DFT results

PaCBr in C2/m by r2SCAN+rVV10 → unit cell volume 259.3 Å³, number of atoms in the cell 12